Simulation summary

Calculations on a vacant In site in BCu2InSe4 in I-4 (optimal growth conditions for forming the defect) with r2SCAN with HSE06 band edges yield an E_f(q = +1, E_F = E_VBM) of 1.92 eV and an E_f(q = -3, E_F = E_VBM) of 3.76 eV.
Calculations on Zn on Cu's site in Ca2CuZn2P3 in P63/mmc (in the growth that favours it most) with r2SCAN with HSE06 band edges yield an E_f(q = +1, E_F = E_VBM) of 0.14 eV and an E_f(q = 0, E_F = E_VBM) of 0.90 eV.
Calculations on Sn on the Cd site in CdPSbSn in Cc (optimal growth conditions for forming the defect) with r2SCAN+rVV10 with HSE06 band edges (remark: further charges may be stable) yield an E_f(q = +2, E_F = E_VBM) of 0.10 eV and an E_f(q = +1, E_F = E_VBM) of 0.67 eV.
With r2SCAN with HSE06 band edges, we obtain for a vacant P site in CuAu-ordered In0.5Ga0.5P (optimal growth conditions for forming the defect) an E_f(q = +3, E_F = E_VBM) of 1.42 eV, an E_f(q = +2, E_F = E_VBM) of 1.44 eV, an E_f(q = +1, E_F = E_VBM) of 1.09 eV, an E_f(q = 0, E_F = E_VBM) of 2.22 eV, an E_f(q = -2, E_F = E_VBM) of 4.91 eV and an E_f(q = -3, E_F = E_VBM) of 6.71 eV.
Calculations on substitutional Bi on the Pb site in clausthalite (lead monoselenide) (optimal growth conditions for forming the defect) with r2SCAN+rVV10 with HSE06 band edges (remark: further charges may be stable) yield an E_f(q = +1, E_F = E_VBM) of -0.37 eV and an E_f(q = 0, E_F = E_VBM) of 0.35 eV.
With r2SCAN with HSE06 band edges, we obtain for substitutional N on the O site in CaHNaO4Si in P2_1 (2a site at x = 0.29, y = 0.69, z = 0.29, growth conditions giving the lowest defect formation energy) an E_f(q = +2, E_F = E_VBM) of 1.05 eV, an E_f(q = +1, E_F = E_VBM) of 1.95 eV, an E_f(q = 0, E_F = E_VBM) of 4.04 eV and an E_f(q = -1, E_F = E_VBM) of 6.35 eV.
Calculations on a vacant H site in rubidium phosphinate in Pnma (Wyckoff 4c, x = -0.02, y = 0.25, z = 0.55, at equilibrium with the competing phases the host would decompose into) with r2SCAN with HSE06 band edges (remark: From another starting structure this defect rearranged the whole cell, so a lower form exists, its energies are upper limits, and its levels may be wrong) yield an E_f(q = +1, E_F = E_VBM) of -0.86 eV, an E_f(q = 0, E_F = E_VBM) of 1.39 eV and an E_f(q = -1, E_F = E_VBM) of 5.73 eV.
With r2SCAN with HSE06 band edges, we obtain for interstitial Y in Y3BiO7 in P-1 (in equilibrium with the phases into which the crystal would decompose) (remark: further charges may be stable) an E_f(q = +3, E_F = E_VBM) of -0.05 eV, an E_f(q = +2, E_F = E_VBM) of 1.77 eV and an E_f(q = +1, E_F = E_VBM) of 3.05 eV.
Calculations on Sb on Sn's site in CaSn2F6 in P-1 (site 2i at 0.49 0.24 0.13, in the growth that favours it most) with r2SCAN+rVV10 with HSE06 band edges (remark: further charges may be stable) yield an E_f(q = +1, E_F = E_VBM) of -1.61 eV, an E_f(q = 0, E_F = E_VBM) of 1.53 eV, an E_f(q = -1, E_F = E_VBM) of 4.58 eV, an E_f(q = -2, E_F = E_VBM) of 7.73 eV and an E_f(q = -3, E_F = E_VBM) of 10.79 eV.
With r2SCAN+rVV10 with HSE06 band edges, we obtain for a vacant Cd site in CdSeTe4Zn4 in Imm2 (optimal growth conditions for forming the defect) (remark: further charges may be stable) an E_f(q = +2, E_F = E_VBM) of 2.24 eV, an E_f(q = -1, E_F = E_VBM) of 2.05 eV and an E_f(q = -2, E_F = E_VBM) of 2.71 eV.
Calculations on substitutional Eu on the Cd site in AgCd2GaS4 in Pmn2_1 (optimal growth conditions for forming the defect) with r2SCAN with HSE06 band edges yield an E_f(q = +1, E_F = E_VBM) of 0.08 eV and an E_f(q = 0, E_F = E_VBM) of 0.94 eV.
Calculations on N on O's site in Sr3GeO5 in P4/ncc (site 16g at 0.16 0.58 0.4, in the growth that favours it most) with r2SCAN with HSE06 band edges yield an E_f(q = +1, E_F = E_VBM) of 1.75 eV, an E_f(q = 0, E_F = E_VBM) of 2.48 eV and an E_f(q = -1, E_F = E_VBM) of 3.95 eV.
With r2SCAN with HSE06 band edges, we obtain for Zn vacancy in ZnAu2F8 in P21/c (in the growth that favours it most) (remark: further charges may be stable) an E_f(q = -1, E_F = E_VBM) of 3.70 eV and an E_f(q = -2, E_F = E_VBM) of 6.20 eV.
With r2SCAN+rVV10 with HSE06 band edges, we obtain for P on Se's site in BaSe3 in P-421m (site 2c at 0 0.5 0.17, in the growth that favours it most) an E_f(q = +1, E_F = E_VBM) of 1.16 eV, an E_f(q = 0, E_F = E_VBM) of 1.39 eV and an E_f(q = -1, E_F = E_VBM) of 2.30 eV.
With r2SCAN with HSE06 band edges, we obtain for In on Ga's site in ZnInGaO4 in Cmcm (in the growth that favours it most) an E_f(q = 0, E_F = E_VBM) of 0.65 eV.
With r2SCAN+rVV10 with HSE06 band edges, we obtain for Se on As's site in Ba2SrAs4 in Fdd2 (site 16b at 0.09 0.33 1.0, in the growth that favours it most) an E_f(q = +1, E_F = E_VBM) of 0.52 eV, an E_f(q = 0, E_F = E_VBM) of 1.00 eV and an E_f(q = -1, E_F = E_VBM) of 1.76 eV.
Calculations on substitutional Ce on the Mg site in MgO5Sn2 in Cmcm (optimal growth conditions for forming the defect) with r2SCAN with HSE06 band edges (remark: further charges may be stable) yield an E_f(q = +2, E_F = E_VBM) of -3.76 eV and an E_f(q = +1, E_F = E_VBM) of -0.98 eV.
With r2SCAN+rVV10 with HSE06 band edges, we obtain for substitutional F on the S site in ordered CdTe0.75S0.25 in Pmm2 (optimal growth conditions for forming the defect) an E_f(q = +1, E_F = E_VBM) of 0.30 eV, an E_f(q = 0, E_F = E_VBM) of 1.49 eV and an E_f(q = -1, E_F = E_VBM) of 2.31 eV.
Calculations on substitutional La on the Pb site in rock salt lead monotelluride in Fm-3m (optimal growth conditions for forming the defect) with r2SCAN+rVV10 with HSE06 band edges yield an E_f(q = +1, E_F = E_VBM) of -0.74 eV and an E_f(q = 0, E_F = E_VBM) of 0.41 eV.
Calculations on Zn vacancy in MgZn3S4 in I-42m (site 4d at 0 0.5 0.25, in the growth that favours it most) with r2SCAN with HSE06 band edges yield an E_f(q = +4, E_F = E_VBM) of 1.84 eV, an E_f(q = +3, E_F = E_VBM) of 1.48 eV, an E_f(q = +2, E_F = E_VBM) of 1.46 eV, an E_f(q = +1, E_F = E_VBM) of 2.59 eV, an E_f(q = 0, E_F = E_VBM) of 2.76 eV and an E_f(q = -1, E_F = E_VBM) of 3.48 eV.
Calculations on S on Se's site in MgCd2Se2S in Cmc21 (in the growth that favours it most) with r2SCAN+rVV10 with HSE06 band edges yield an E_f(q = 0, E_F = E_VBM) of 0.00 eV.
With r2SCAN with HSE06 band edges, we obtain for substitutional Cu on the Mg site in H7LiMg2Ru in P6_3/mmc (chemical potentials set by the host's decomposition products) (remark: further charges may be stable) an E_f(q = +3, E_F = E_VBM) of -2.21 eV, an E_f(q = +2, E_F = E_VBM) of -0.94 eV, an E_f(q = +1, E_F = E_VBM) of 0.08 eV, an E_f(q = 0, E_F = E_VBM) of 3.42 eV, an E_f(q = -1, E_F = E_VBM) of 5.13 eV and an E_f(q = -3, E_F = E_VBM) of 14.51 eV.
With r2SCAN with HSE06 band edges, we obtain for interstitial H in ScInF4 in C2/c (in the growth that favours it most) an E_f(q = +1, E_F = E_VBM) of 0.60 eV, an E_f(q = 0, E_F = E_VBM) of 1.79 eV and an E_f(q = -1, E_F = E_VBM) of 3.92 eV.
With r2SCAN with HSE06 band edges, we obtain for substitutional Si on the Ga site in chalcopyrite GaAs0.5P0.5 (optimal growth conditions for forming the defect) (remark: further charges may be stable) an E_f(q = +1, E_F = E_VBM) of -0.56 eV and an E_f(q = -1, E_F = E_VBM) of 3.38 eV.
Calculations on a vacant Te site in Al2Cu2SeTe3 in C2 (2a site at x = 0, y = 0.74, z = 0, growth conditions giving the lowest defect formation energy) with r2SCAN+rVV10 with HSE06 band edges (remark: further charges may be stable) yield an E_f(q = +2, E_F = E_VBM) of 2.13 eV, an E_f(q = +1, E_F = E_VBM) of 3.02 eV, an E_f(q = 0, E_F = E_VBM) of 2.82 eV, an E_f(q = -1, E_F = E_VBM) of 4.61 eV and an E_f(q = -2, E_F = E_VBM) of 5.15 eV.
With r2SCAN+rVV10 with HSE06 band edges, we obtain for a vacant I site in lead bromoiodide in Pnma (optimal growth conditions for forming the defect) (remark: further charges may be stable) an E_f(q = +1, E_F = E_VBM) of -1.17 eV, an E_f(q = 0, E_F = E_VBM) of 1.23 eV and an E_f(q = -1, E_F = E_VBM) of 3.74 eV.
With r2SCAN with HSE06 band edges, we obtain for substitutional Cl on the O site in 2H-CuO2Y in P6_3/mmc (optimal growth conditions for forming the defect) an E_f(q = +1, E_F = E_VBM) of 0.62 eV, an E_f(q = 0, E_F = E_VBM) of 3.16 eV and an E_f(q = -1, E_F = E_VBM) of 5.89 eV.
Calculations on Mo vacancy in WMoS4 in Amm2 (in the growth that favours it most) with r2SCAN+rVV10 with HSE06 band edges (remark: further charges may be stable) yield an E_f(q = +2, E_F = E_VBM) of 5.01 eV, an E_f(q = +1, E_F = E_VBM) of 4.31 eV, an E_f(q = 0, E_F = E_VBM) of 4.13 eV, an E_f(q = -1, E_F = E_VBM) of 4.58 eV, an E_f(q = -2, E_F = E_VBM) of 5.44 eV and an E_f(q = -3, E_F = E_VBM) of 6.84 eV.
Calculations on substitutional Li on the Mg site in L-FMg2N (optimal growth conditions for forming the defect) with r2SCAN with HSE06 band edges (remark: further charges may be stable) yield an E_f(q = 0, E_F = E_VBM) of 2.05 eV and an E_f(q = -1, E_F = E_VBM) of 3.21 eV.
With r2SCAN+rVV10 with HSE06 band edges, we obtain for substitutional Al on the Sn site in 4H-stannic sulfide (optimal growth conditions for forming the defect) an E_f(q = +1, E_F = E_VBM) of 0.78 eV, an E_f(q = 0, E_F = E_VBM) of 1.20 eV and an E_f(q = -1, E_F = E_VBM) of 1.95 eV.
With r2SCAN+rVV10 with HSE06 band edges, we obtain for substitutional Sm on the In site in indium sesquiselenide in Cc (4a site at x = 0, y = 0.08, z = 0, growth conditions giving the lowest defect formation energy) an E_f(q = 0, E_F = E_VBM) of 1.60 eV and an E_f(q = -1, E_F = E_VBM) of 3.96 eV.
With r2SCAN with HSE06 band edges, we obtain for a vacant Ge site in stillwellite-type LBGO in P3_1 (optimal growth conditions for forming the defect) an E_f(q = -4, E_F = E_VBM) of 14.95 eV.